GaGe2SbTe6 in P-31c
functional: perturbation theory (r2SCAN)
electronic contribution to the dielectric constant as entered in AMSET: 17.6

Cu2Ga2Te3S in C2
functional: perturbation theory (r2SCAN)
electronic contribution to the dielectric constant as entered in AMSET: 10.8

Cu$_4$TiSe$_4$ in R3m, temperature: 300, bands: hse06, carriers: electrons, doping: 19
functional: perturbation theory (r2SCAN)
electronic contribution to the dielectric constant as entered in AMSET: 10.5

AgCu$_3$O$_2$ in Ibam, temperature: 900, bands: hse06, carriers: electrons, doping: 19
functional: perturbation theory (r2SCAN+U)
electronic contribution to the dielectric constant as entered in AMSET: 6.7

TlGaO$_2$ in Ima2
functional: perturbation theory (r2SCAN)
electronic contribution to the dielectric constant as entered in AMSET: 5.2

Cu$_2$HgTiTe$_4$ in P-42m, temperature: 900, bands: hse06, carriers: electrons, doping: 19
functional: perturbation theory (r2SCAN)
electronic contribution to the dielectric constant as entered in AMSET: 9.2

ZrSe$_2$ in P-3m1, temperature: 600, bands: hse06, carriers: electrons, doping: 19
functional: perturbation theory (r2SCAN)
electronic contribution to the dielectric constant as entered in AMSET: 10.6